Simulation summary

crystal; symmetry; case; functional; remark; result
Fm-3m SrO(100) on Fm-3m PrN(100), fit 2; -; -; r2SCAN+rVV10 with HSE06 band edges; 4f levels left out; "valence offset (film less substrate) -2.16 eV; conduction offset (film less substrate) 2.20 eV"
B4 Be1 Nb2 V6; No. 140; -; DFT-r2SCAN; -; "largest atomic moment 0.43 μB; magnetisation 0.00 T; size of the spin polarisation at Fermi level 0.00 %; lead of parallel spins over the best other order -7.5 meV per magnetic atom"
Al5 Pt4 Rh1; No. 123; -; DFT-PBEsol; -; lowest optical phonon at the zone centre (negative if imaginary) 47.00 cm⁻¹
In3 Mn1 Pd6; No. 11; -; DFT-r2SCAN; -; "field gradient Vzz (Mn) -1.05 ×10²¹ V/m²; field gradient's asymmetry (Mn) 0.95; quadrupole coupling size (Mn) 8.41 MHz; highest NQR line (Mn) 2.24 MHz"
Hg3MoTe2F6; C2/m; -; r2SCAN+U+rVV10; -; "nearest neighbours (Mo–F) 1.94 Å; nearest neighbours (Hg–Te) 2.66 Å"
Cd1 Sb2; No. 96; -; r2SCAN+rVV10 shifted to the HSE06 gap; -; "refractive index at 589 nm (across c) 4.50; refractive index at 589 nm (along c) 4.43"
O3 Ti1 V1; No. 155; neutral Ti on the vanadium site, 40-atom supercell; r2SCAN+D3(BJ); -; "net spin moment of the cell 1 μB; largest spin moment on one atom 1.853 μB"
R3m MoS2(0001) on Ibam SiSe2(100); -; -; r2SCAN+rVV10 with HSE06 band edges; -; "valence offset (film less substrate) 0.624 eV; conduction offset (film less substrate) -0.622 eV"
D03 LaMg3 (110) on top of InSe (0001) (P-6m2), coincidence cell 2; -; -; r2SCAN+rVV10; -; "shortest distance across 2.51 Å; interface dipole -1.58 eV"
α-SnO(103) surface; -; outermost layer Sn, subsurface O; r2SCAN+rVV10; -; surface energy 0.5 J/m2
Hf1 O2; No. 29; pair made of F at the O position and La at the Hf position; DFT-HSE06; -; "binding energy (positive if they attract) (Fermi level at mid-gap) 0.37 eV; binding energy (positive if they attract) (between neutral defects) 5.27 eV"
As2 Ga3 In1 P2; No. 160; pressure: 8 GPa; DFT-r2SCAN; -; "shear modulus (Hill average) 45.73 GPa; Young's modulus (Hill average) 120.1 GPa; elastic constant C11 175.3 GPa; elastic constant C12 74.85 GPa; elastic constant C13 65.88 GPa"
Ga0.4375In0.5625As/In0.4375Ga0.5625As0.5625Sb0.4375 heterojunction grown on InP(001); -; -; HSE06 + SOC; -; "electron barrier from the first layer into the second 0.272 eV; hole barrier from the first layer into the second -0.460 eV; computed first layer's gap 0.601 eV; computed second layer's gap 0.412 eV"
LaY5Mg6; Cmmm; -; DFT-r2SCAN; -; "elastic constant (C44) 39.6 GPa; elastic constant (C55) 40.0 GPa; elastic constant (C66) 8.4 GPa"
Fe8 Hf3 Nb1; No. 160; -; DFT-r2SCAN; -; "states at Fermi level with spin-orbit coupling 0.54 per eV per atom; cohesive energy with spin-orbit coupling 5.30 eV/atom"
F6 Rb1 Se1; No. 166; -; DFT-r2SCAN; -; net magnetic moment 0.0 μB/atom
Ba2 Mn1 O6 Ta1; No. 15; -; r2SCAN+U shifted to the HSE06 gap; -; "refractive index at 589 nm (at 34° from a) 2.27; refractive index at 589 nm (along b) 2.29; refractive index at 589 nm (at 52° from c) 2.33"
P-3m1 SrMg2Bi2(0001) on P21/c NdS2(100); -; -; r2SCAN+rVV10; -; "work of separation 0.85 J/m²; shortest distance across 2.48 Å"
Ca3Sc2Si3O12; Ia-3d; -; DFT-HSE06; -; "electronic permittivity 3.18; refractive index 1.78; birefringence 0.000; reflectance below the gap 0.079; electronic polarisability 23.0 Å³ per formula unit"
Ga1 Se3 V1; No. 11; -; r2SCAN+rVV10; -; largest spin moment within a sphere 1.85 μB
Mg3 Pt12 W1; No. 123; neutral Pt monovacancy (site 2 of 5), 32-atom host supercell, chemical potentials taken from the elemental phases; optB86b-vdW; doubtful: it includes the strain energy of another functional's geometry; formation energy 1.8 eV
NiCo8S8; Fm-3m; -; DFT-r2SCAN; -; "interband ε2 (3 eV) 7.6; interband ε2 (5 eV) 2.0"
CdGeO3 ilmenite; R-3; at 300 K; DFT-r2SCAN; -; "lattice thermal conductivity 8.8 W/(m K); isotopically pure lattice thermal conductivity 9.0 W/(m K); lattice thermal conductivity in 100 nm grains 5.3 W/(m K); lattice thermal diffusivity 3.2 mm²/s; isochoric heat capacity 2.77 MJ/(m³ K); heat capacity weighted anharmonic linewidth percent of frequency 1.8"
amorphous La0.4O0.6; -; F in an interstitial position; DFT-HSE06; "this method failed its lab check; a learned potential made the glass"; standard deviation over sites of the transition level above valence band (0/-1) 0.23 eV
Br5 I1 In2 Sn2; No. 8; -; DFT-r2SCAN; -; formation energy -0.9 eV/atom
C6H24F6N2O2Sn; No. 12; -; r2SCAN+rVV10; -; "electron mass (along b) 0.93 m_e; electron mass (at 26° from the normal to the ab plane) 1.1 m_e; electron mass (at 6° from [10−1]) 1.4 m_e"
Be1 S2 Zn1; No. 160; biaxially strained by +1.6% in the (0001) plane; DD-RSH-CAM; -; computed smallest direct gap 5.034 eV
BaCF; C2/m; -; mBJ; -; computed band gap 5.0 eV
F4 Rb2 S2 Te1; No. 12; -; r2SCAN+D4; -; volume 22 Å³/atom
Ga1 Ni1 Pd1 Pt1; No. 129; -; DFT (LDA); -; density of states within about 0.2 eV of the Fermi level 0.853 states/eV per atom
As1 Fe1 Ge1 O1; No. 26; -; DFT-r2SCAN; -; "mean Bader charge (Fe) 1.21 e; mean Bader charge (Ge) 0.68 e; mean Bader charge (As) -0.65 e; mean Bader charge (O) -1.25 e"
B2O3-II; -; at 300 kelvin; DFT-r2SCAN; -; "frequency below which heat is carried (50%) 169 cm-1; frequency below which heat is carried (90%) 371 cm-1"